Calculated properties

1. Cs$_3$FeCl$_5$ [Cmcm]: r2SCAN+U+rVV10 magnetic moment 0.0 μB per atom
2. Rb3NbTe4 [P-421c]: r2SCAN+rVV10 magnetic moment 0.0 μB per atom
3. BaBi$_2$S$_4$ [Pnma]: r2SCAN meta-GGA magnetic moment 0.0 μB per atom
4. CoMnPN$_3$ [Cm]: r2SCAN+rVV10 magnetic moment 0.0 μB per atom
5. BaGaSbO [P6$_3$mc]: r2SCAN meta-GGA magnetic moment 0.0 μB per atom
6. Ni$_2$F$_5$ [P-1]: r2SCAN+U magnetic moment 0.0 μB per atom
7. YAlCO [R-3m]: r2SCAN+rVV10 magnetic moment 0.0 μB per atom
8. Li$_7$Mn$_2$O$_6$F$_3$ [P-31m]: r2SCAN+U (remark: the magnetic order is undecided) magnetic moment 0.3 μB per atom